Simulation summary

According to HSE06, RbCu3SSe in P3m1 (remark: without LO-TO splitting) has a highest zone-center phonon of 398 cm-1.

According to HISS, beta-silver cadmium iodide in I-42m (+1.2% isotropic strain within the (100) plane) has a volume of 39.7 Å³/atom.

According to r2SCAN, NbMn2Ga5 in I4/mmm has a states at the Fermi level of 0.41 per eV per atom.

At the r2SCAN+rVV10 level, amorphous Sb40Se34Te26 (remark: a learned potential made the glass; this method failed its lab check; its conductivities tend to be low) shows a Allen-Feldman thermal conductivity at 300 K of 0.176 W/(m K) and a thermal diffusivity at 300 K of 0.143 mm²/s.

According to r2SCAN+rVV10, C12H18O4 in Cc has a bulk modulus of 12 GPa.

According to PBEsol, YMnC2 in Cmcm has a current weighted mean free path at 300 K of 7.1 nm and a currents spin polarisation towards the majority of 38 %.

At the HSE06 level, Ba4Ru3O10 in Cmce shows a calculated least direct gap of 1.59 eV.

At the r2SCAN level, Mn2CoAl3 in P4/mmm shows a states at the Fermi level of 0.36 per eV per atom.